DFT results

triclinic Ag$_2$Mo$_2$O$_7$ in #2, Cd atom occupying an Ag lattice site, crystallographic site 2i, (x, y, z) = (0.23, 0.73, 0.54); HSE06 (remark: further charges may be stable); transition level above valence band (+1/0): 2.49 eV; transition level below conduction band (+1/0): 0.60 eV
tetragonal MgHgSe$_2$ in #115; r2SCAN+rVV10; energy above hull: 37 meV/atom; cohesive energy: 2.82 eV/atom; density: 5.79 g/cm³; formation energy with spin-orbit coupling: -0.832 eV/atom